Crystal	Space group	System	Functional	Iridium isomer shift referenced to metallic iridium [mm/s]
monoclinic LiAc₂IrO₆	P2₁/c, monoclinic	193Ir Mössbauer spectrum	DFT-r2SCAN	0.12